CrSi<sub>2</sub>O<sub>6</sub> (space group P4<sub>2</sub>/mnm, tetragonal) by r2SCAN+U -> conventional cell volume 149.9 Å³, number of formula units Z 2, volume per atom 8.330 Å³